DFT results

crystal; space group; case; method; lattice part of the thermal conductivity parallel to c at room temperature (Boltzmann transport theory, HSE06 hybrid DFT) [W/mK]
BeZn8As6; P21; temperature: 300; HSE06; 1.66
ZrSnSe4; Imm2; temperature: 300; HSE06+D3; 1.28